Compound	Symmetry	Theory	Remark	Net moment [μB/formula unit]
Ba2MnZn2As2O2	I4/mmm	r2SCAN+SOC	other calculations of this phase find no net moment	4.86
DyAl₂Si₂	P-3m1	HSE06	not the ground state	5.11
(SBr2)(POBr2Cl)	P21/m	r2SCAN+D4	-	0.00
NiPd₃Cu₂In₂	Fmmm	r²SCAN	-	0.00